| Compound | Theory | Remark | Result |
|---|---|---|---|
| In0.25Ga0.75As0.625Sb0.375/AlSb on InAs(001) | HSE06 with spin–orbit coupling | - | conduction band offset E$_c$(AlSb) − E$_c$(In$_{0.25}$Ga$_{0.75}$As$_{0.625}$Sb$_{0.375}$) 1.01 eV; valence band offset E$_v$(In$_{0.25}$Ga$_{0.75}$As$_{0.625}$Sb$_{0.375}$) − E$_v$(AlSb) 0.213 eV; calculated band gap of In$_{0.25}$Ga$_{0.75}$As$_{0.625}$Sb$_{0.375}$ 0.192 eV; calculated band gap of AlSb 1.42 eV |
| Hg$_{0.125}$Zn$_{0.8125}$Mg$_{0.0625}$Te/Al$_{0.125}$Ga$_{0.875}$P$_{0.125}$Sb$_{0.875}$ heterojunction, strained to GaSb (110) | HSE06 with spin–orbit coupling | this method failed a lab check: barrier for electrons | conduction band offset E$_c$(Al$_{0.125}$Ga$_{0.875}$P$_{0.125}$Sb$_{0.875}$) − E$_c$(Hg$_{0.125}$Zn$_{0.8125}$Mg$_{0.0625}$Te) -0.445 eV |
| β-Al$_{1.5}$In$_{0.5}$O$_3$/β-Al$_{0.25}$Ga$_{1.75}$O$_3$ heterojunction, strained to β-Al$_{1.5}$In$_{0.5}$O$_3$ (−201) | a dielectric-dependent hybrid with spin–orbit coupling | - | conduction band offset E$_c$(β-Al$_{0.25}$Ga$_{1.75}$O$_3$) − E$_c$(β-Al$_{1.5}$In$_{0.5}$O$_3$) -0.842 eV; calculated band gap of β-Al$_{1.5}$In$_{0.5}$O$_3$ 6.111 eV; calculated band gap of β-Al$_{0.25}$Ga$_{1.75}$O$_3$ 5.207 eV |
| GaAs$_{0.25}$Sb$_{0.75}$/GaAs$_{0.0625}$Sb$_{0.9375}$ heterojunction, strained to GaAs$_{0.0625}$Sb$_{0.9375}$ (001) | HSE06 with spin–orbit coupling | - | conduction band offset E$_c$(GaAs$_{0.0625}$Sb$_{0.9375}$) − E$_c$(GaAs$_{0.25}$Sb$_{0.75}$) 0.198 eV; valence band offset E$_v$(GaAs$_{0.25}$Sb$_{0.75}$) − E$_v$(GaAs$_{0.0625}$Sb$_{0.9375}$) -0.0272 eV; calculated band gap of GaAs$_{0.25}$Sb$_{0.75}$ 0.390 eV; calculated band gap of GaAs$_{0.0625}$Sb$_{0.9375}$ 0.561 eV |
| In$_{0.8125}$Al$_{0.1875}$P/In$_{0.375}$Ga$_{0.625}$As heterojunction, strained to GaAs (001) | HSE06 with spin–orbit coupling | - | conduction band offset E$_c$(In$_{0.375}$Ga$_{0.625}$As) − E$_c$(In$_{0.8125}$Al$_{0.1875}$P) -0.436 eV; valence band offset E$_v$(In$_{0.8125}$Al$_{0.1875}$P) − E$_v$(In$_{0.375}$Ga$_{0.625}$As) -0.615 eV; calculated band gap of In$_{0.8125}$Al$_{0.1875}$P 1.874 eV; calculated band gap of In$_{0.375}$Ga$_{0.625}$As 0.823 eV |
| Zn$_{0.1875}$Mg$_{0.8125}$Se/Hg$_{0.6875}$Zn$_{0.125}$Cd$_{0.1875}$S heterojunction, strained to InP (001) | HSE06 with spin–orbit coupling | - | conduction band offset E$_c$(Hg$_{0.6875}$Zn$_{0.125}$Cd$_{0.1875}$S) − E$_c$(Zn$_{0.1875}$Mg$_{0.8125}$Se) -1.760 eV; valence band offset E$_v$(Zn$_{0.1875}$Mg$_{0.8125}$Se) − E$_v$(Hg$_{0.6875}$Zn$_{0.125}$Cd$_{0.1875}$S) -0.571 eV; calculated band gap of Zn$_{0.1875}$Mg$_{0.8125}$Se 3.220 eV; calculated band gap of Hg$_{0.6875}$Zn$_{0.125}$Cd$_{0.1875}$S 0.889 eV |
| AlP$_{0.0625}$Sb$_{0.9375}$/GaP$_{0.125}$Sb$_{0.875}$ heterojunction, strained to GaSb (001) | HSE06 with spin–orbit coupling | - | conduction band offset E$_c$(GaP$_{0.125}$Sb$_{0.875}$) − E$_c$(AlP$_{0.0625}$Sb$_{0.9375}$) -0.519 eV; valence band offset E$_v$(AlP$_{0.0625}$Sb$_{0.9375}$) − E$_v$(GaP$_{0.125}$Sb$_{0.875}$) -0.477 eV; calculated band gap of AlP$_{0.0625}$Sb$_{0.9375}$ 1.491 eV; calculated band gap of GaP$_{0.125}$Sb$_{0.875}$ 0.495 eV |
| In$_{0.125}$Ga$_{0.875}$As/Al$_{0.375}$Ga$_{0.625}$As$_{0.75}$P$_{0.25}$ heterojunction, strained to GaAs (001) | HSE06 with spin–orbit coupling | - | conduction band offset E$_c$(Al$_{0.375}$Ga$_{0.625}$As$_{0.75}$P$_{0.25}$) − E$_c$(In$_{0.125}$Ga$_{0.875}$As) 0.443 eV; valence band offset E$_v$(In$_{0.125}$Ga$_{0.875}$As) − E$_v$(Al$_{0.375}$Ga$_{0.625}$As$_{0.75}$P$_{0.25}$) 0.346 eV; calculated band gap of In$_{0.125}$Ga$_{0.875}$As 1.09 eV; calculated band gap of Al$_{0.375}$Ga$_{0.625}$As$_{0.75}$P$_{0.25}$ 1.88 eV |
| Al0.875Ga0.125As/AlAs0.875Sb0.125 on GaAs(001) | HSE06 with spin–orbit coupling | - | conduction band offset E$_c$(AlAs$_{0.875}$Sb$_{0.125}$) − E$_c$(Al$_{0.875}$Ga$_{0.125}$As) -0.117 eV; valence band offset E$_v$(Al$_{0.875}$Ga$_{0.125}$As) − E$_v$(AlAs$_{0.875}$Sb$_{0.125}$) -0.223 eV; calculated band gap of Al$_{0.875}$Ga$_{0.125}$As 1.965 eV; calculated band gap of AlAs$_{0.875}$Sb$_{0.125}$ 1.624 eV |
| SrSnO$_3$/LaSc$_{0.75}$Lu$_{0.25}$O$_3$ heterojunction, strained to SrSnO$_3$ (001) | a dielectric-dependent hybrid with spin–orbit coupling | this method failed a lab check: barrier for electrons | conduction band offset E$_c$(LaSc$_{0.75}$Lu$_{0.25}$O$_3$) − E$_c$(SrSnO$_3$) 2.635 eV |
| Al$_{0.1875}$Ga$_{0.8125}$N/Al$_{0.75}$Ga$_{0.25}$N heterojunction, strained to Al$_{0.1875}$Ga$_{0.8125}$N (0001) | HSE06 with spin–orbit coupling | - | conduction band offset E$_c$(Al$_{0.75}$Ga$_{0.25}$N) − E$_c$(Al$_{0.1875}$Ga$_{0.8125}$N) 0.697 eV; calculated band gap of Al$_{0.1875}$Ga$_{0.8125}$N 3.60 eV; calculated band gap of Al$_{0.75}$Ga$_{0.25}$N 4.64 eV |
| GaAs/In$_{0.125}$Ga$_{0.875}$As$_{0.25}$P$_{0.75}$ heterojunction, strained to GaAs (110) | HSE06 with spin–orbit coupling | - | conduction band offset E$_c$(In$_{0.125}$Ga$_{0.875}$As$_{0.25}$P$_{0.75}$) − E$_c$(GaAs) 0.150 eV; valence band offset E$_v$(GaAs) − E$_v$(In$_{0.125}$Ga$_{0.875}$As$_{0.25}$P$_{0.75}$) 0.269 eV; calculated band gap of GaAs 1.304 eV; calculated band gap of In$_{0.125}$Ga$_{0.875}$As$_{0.25}$P$_{0.75}$ 1.723 eV |
| In0.625Al0.375As0.5Sb0.5/In0.4375Ga0.5625Sb on Al0.5625Ga0.4375Sb(001) | HSE06 with spin–orbit coupling | - | conduction band offset E$_c$(In$_{0.4375}$Ga$_{0.5625}$Sb) − E$_c$(In$_{0.625}$Al$_{0.375}$As$_{0.5}$Sb$_{0.5}$) 0.0612 eV; valence band offset E$_v$(In$_{0.625}$Al$_{0.375}$As$_{0.5}$Sb$_{0.5}$) − E$_v$(In$_{0.4375}$Ga$_{0.5625}$Sb) -0.527 eV; calculated band gap of In$_{0.625}$Al$_{0.375}$As$_{0.5}$Sb$_{0.5}$ 0.778 eV; calculated band gap of In$_{0.4375}$Ga$_{0.5625}$Sb 0.311 eV |
| Sr0.5Ca0.5TiO3/KTaO3 on AgNbO3(001) | a dielectric-dependent hybrid with spin–orbit coupling | this method failed a lab check: barrier for electrons | conduction band offset E$_c$(KTaO$_3$) − E$_c$(Sr$_{0.5}$Ca$_{0.5}$TiO$_3$) -0.236 eV |
| CdTe/Cd0.875Mg0.125Te on CdTe(001) | HSE06 with spin–orbit coupling | - | conduction band offset E$_c$(Cd$_{0.875}$Mg$_{0.125}$Te) − E$_c$(CdTe) 0.107 eV; valence band offset E$_v$(CdTe) − E$_v$(Cd$_{0.875}$Mg$_{0.125}$Te) 0.076 eV; calculated band gap of CdTe 1.266 eV; calculated band gap of Cd$_{0.875}$Mg$_{0.125}$Te 1.450 eV |
| CaZrO$_3$/KNbO$_3$ heterojunction, strained to CaZrO$_3$ (001) | a dielectric-dependent hybrid with spin–orbit coupling | this method failed a lab check: barrier for electrons | conduction band offset E$_c$(KNbO$_3$) − E$_c$(CaZrO$_3$) -2.739 eV |
| In$_{0.1875}$Al$_{0.8125}$As/In$_{0.9375}$Ga$_{0.0625}$As$_{0.625}$P$_{0.375}$ heterojunction, strained to InP (001) | HSE06 with spin–orbit coupling | - | conduction band offset E$_c$(In$_{0.9375}$Ga$_{0.0625}$As$_{0.625}$P$_{0.375}$) − E$_c$(In$_{0.1875}$Al$_{0.8125}$As) -0.776 eV; valence band offset E$_v$(In$_{0.1875}$Al$_{0.8125}$As) − E$_v$(In$_{0.9375}$Ga$_{0.0625}$As$_{0.625}$P$_{0.375}$) -0.258 eV; calculated band gap of In$_{0.1875}$Al$_{0.8125}$As 1.753 eV; calculated band gap of In$_{0.9375}$Ga$_{0.0625}$As$_{0.625}$P$_{0.375}$ 0.719 eV |
| Sr0.5Ca0.5ZrO3/La0.5Y0.5InO3 on LaScO3(001) | a dielectric-dependent hybrid with spin–orbit coupling | this method failed a lab check: barrier for electrons | conduction band offset E$_c$(La$_{0.5}$Y$_{0.5}$InO$_3$) − E$_c$(Sr$_{0.5}$Ca$_{0.5}$ZrO$_3$) -0.550 eV |
| In$_{0.0625}$Ga$_{0.9375}$As/GaAs$_{0.9375}$P$_{0.0625}$ heterojunction, strained to GaAs (001) | HSE06 with spin–orbit coupling | - | conduction band offset E$_c$(GaAs$_{0.9375}$P$_{0.0625}$) − E$_c$(In$_{0.0625}$Ga$_{0.9375}$As) 0.112 eV; valence band offset E$_v$(In$_{0.0625}$Ga$_{0.9375}$As) − E$_v$(GaAs$_{0.9375}$P$_{0.0625}$) 0.0506 eV; calculated band gap of In$_{0.0625}$Ga$_{0.9375}$As 1.19 eV; calculated band gap of GaAs$_{0.9375}$P$_{0.0625}$ 1.35 eV |